Simulation summary

The Sn_{Si}–Vac_{O} pair in α-quartz silicon dioxide in P3221 was studied in HSE, where its spin magnetic moment in the 0 charge state equals 0 μB.
Be on B's site next to C on N's site in BN in F-43m was studied in HSE, where its spin magnetic moment in the 0 charge state equals 0 μB, its spin magnetic moment in the -1 charge state equals 1 μB and its spin magnetic moment in the -2 charge state equals 0 μB.